DFT results

At the r²SCAN level, BaTiGe3O9 [P-6c2] shows a Ti quadrupolar coupling magnitude of 2.21 MHz, a highest Ti NQR frequency of 0.473 MHz, an EFG Vzz (Ge) of 7.27 ×10²¹ V/m², a ηQ(Ge) of 0.67, a Ge quadrupolar coupling magnitude of 34.4 MHz and a highest Ge NQR frequency of 5.52 MHz.
According to r²SCAN, CoP [Cmc21, no. 36] has an electron occupation of the 3d subshell per cobalt atom of 8.0, a Co 3d-band center vs. EF (occupied states) of -2.41 eV, an electron occupation of the 3p subshell per phosphorus atom of 3.5 and a P 3p-band center vs. EF (occupied states) of -5.02 eV.
According to r²SCAN, the (100) surface of BaSrCaMoO6 [F-43m] (remark: perhaps lowered by a distortion) has a surface energy γ of 0.98 J/m^2.
At the r²SCAN level, a disordered solid solution of SrSn0.75Zr0.25O3 [I4/mcm, no. 140] (remark: The cell didn't keep the structure that is given, since the atoms of one kind of site moved 0.32 Å together, so its values are those of a distorted form) shows an average length of the zirconium–oxygen bonds in this structure of 2.08 Å and an average length of the tin–oxygen bonds in this structure of 2.06 Å.
At the PET-MAD-S 1.6 (machine-learned potential) level, Nb2TiC [Pmn21, no. 31] shows a formation enthalpy of -0.42 eV per atom.
At the Meep, on r²SCAN with the gap of HSE06 level, MgCu2SiSe4 [I-42m, no. 121] shows a WGP ER (λ = 248 nm) of 37.5 dB and a transmission of the wire grid at 248 nm of 44 %.
According to AM05, GaNi6Mg [P4/mmm, no. 123] (remark: doubtful: it includes the strain energy of another functional's geometry) has a formation enthalpy of -0.18 eV per atom.
At the r²SCAN+rVV10 level, CsLaMnTe3 [Cmcm] shows an electron effective mass of 3.00 m0.
According to HSE06+SOC, WMo2Se2S4 [P3m1] has an intrinsic carrier concentration at 600 K of 2.7e+15 cm^-3 and an intrinsic carrier concentration at 900 K of 1.5e+17 cm^-3.
According to r²SCAN, CuFeSe4 [P21/c] has a N_3d(EF) of Cu in states/(eV·Cu atom) of 0.36, a N_3d(EF) of Fe in states/(eV·Fe atom) of 1.12 and a N_4p(EF) of Se in states/(eV·Se atom) of 0.32.
According to r²SCAN+U, NiCu2F6 [C2/m, no. 12] has a modulus of elasticity in shear of 35.3 GPa, an elastic modulus of 94.1 GPa, a ν of 0.33, a density of 4.94 g/cm³, a bulk modulus B of 90.1 GPa and an elastic anisotropy index Aᵁ of 1.4.
According to HSE06, half-Heusler BiPtHo has an intrinsic carrier concentration at room temperature of 3.4e+18 cm^-3, an intrinsic carrier concentration at 600 K of 1.2e+19 cm^-3 and an intrinsic carrier concentration at 900 K of 2.5e+19 cm^-3.
According to r²SCAN, Li3CmAs2 [P-3m1] has a volume-specific absorption cross-section σ_abs/V of a small sphere in H₂O (400–700 nm) of 9.3 μm²/μm³ and a volume-specific absorption cross-section σ_abs/V of a small sphere in H₂O (700–1350 nm) of 1.8 μm²/μm³.
At the r²SCAN level, copper dissolved at low concentration in GaHf2 [I4/mcm, no. 140] (remark: it replaces Ga) shows an enthalpy of dissolution per solute atom at saturation of 0.43 eV and a change in volume on solute incorporation of -3.0 Å³ per solute atom.
According to r²SCAN, In4Ag2Sr3 [C2/m, no. 12] has an intrinsic resistivity at 300 K of 38.0 μΩ·cm.
At the r²SCAN level, AlGaAsP [R3m, no. 160] shows a formation enthalpy of -0.58 eV per atom.
At the r²SCAN+rVV10 and r²SCAN level, Al2AuCuTe4 [I-4, no. 82] shows an elastic stiffness constant C16 of 0.1 GPa.
At the r²SCAN level, KOsOF4 [C2/m] shows an incompressibility of 41 GPa.
At the r²SCAN+U and HSE06 level, AgFeSe2O8 [C2/m, no. 12] shows a frequency of the strongest IR mode of 757 cm^-1, an infrared intensity IIR of the strongest IR-active phonon of 2169 km/mol, a total infrared intensity of 7917 km/mol and a max. polar LO freq. of 959 cm^-1.
According to r²SCAN+rVV10, C22H28N2O2S2 [C2, no. 5] has an incompressibility of 12 GPa.
At the r²SCAN and r²SCAN+rVV10 level, ordered CdTe0.75Se0.25 [P-43m, no. 215] shows a maximum Pockels coefficient r_max of 5.91 pm/V, a maximum n³r of 117 pm/V, a highest n³r normalized by the relative permittivity in the field direction of 11.2 pm/V and a refractive index of 2.706.
At the r²SCAN level, Na3WO4Cl [P4/nmm] (at 300 K) shows a 50% quantile of the κL-weighted phonon frequency distribution for a 100 nm grain size of 57 cm^-1.
At the HSE06 level, nitrogen-site carbon (CN) in PdCaBN [P4/nmm, no. 129] (substitution level 1/8) shows a calculated maximum bandgap in the neighbourhood of the Fermi energy of 0.290 eV and a calculated HOMO-LUMO gap of 0.000 eV.
At the r²SCAN level, TiAuZn2 [F-43m] shows a real part of the dielectric function at 633 nm of 1.1 and an ε″(633 nm) of 16.
At the r²SCAN+U shifted to the HSE06 gap level, Ac2FeCrO6 [P4/mmm] shows a direct absorption onset at α = 1 μm⁻¹ of 3.60 eV, a calculated onset–gap separation (E_onset − E_gap) of 0.24 eV, a direct absorption onset at α = 10 μm⁻¹ of 3.69 eV, a direct contribution to the absorption coefficient at 589 nm of 0.00 per μm and a photovoltaic efficiency limit of a 0.5 μm film from direct optical transitions of 0.8 %.
According to HSE06, cobalt at an interstitial site (Co(i)) in amorphous Si–O (33.3 at.% Si and 66.7 at.% O) (mean value for the sites sampled) (remark: this method failed its lab check; a learned potential made the glass; HSE06 spreads holes too much in silica) has a U_eff = E(q+1) + E(q−1) − 2E(q) at q = +1 of 3.00 eV.
According to r²SCAN+SOC, C13H13ClN2OS [P-1, no. 2] has a r2SCAN gap with SOC of 2.75 eV.
At the r²SCAN+U level, GaNiNaF6 [P42nm, no. 102] shows an E_hull of 14 meV/atom and a density of 4.20 g/cm³.
According to r²SCAN+U, CoSbF5 [C2/c, no. 15] has an antiferromagnetic-to-paramagnetic transition temperature of 6.5 K, a magnetic ordering temperature in the mean-field approximation of 25 K, a ΘCW of -24 K, a width of the magnon spectrum of 4.4 meV, a spin-wave velocity vsw (maximum) of 2.4 km s⁻¹ and a lowest magnon velocity of 0.44 km s⁻¹.
According to r²SCAN, Mg2Zr3NiIr2Al [Amm2] has a formation enthalpy of -0.64 eV per atom.
At the r²SCAN+rVV10 shifted to the HSE06 gap level, PuSc2Na3Te6 [C2/m, no. 12] shows a static refractive index n(0) of 2.72, an ε_inf of 7.41, an index of refraction n for 589 nm light of 3.26, a birefringence Δn at long wavelengths of 0.288, a double refraction for 589 nm light of 0.666 and a direct absorption onset at α = 1 μm⁻¹ of 1.81 eV.
According to r²SCAN+rVV10, PuYNaBr6 [P-31c, no. 163] has a formation enthalpy of -1.93 eV per atom.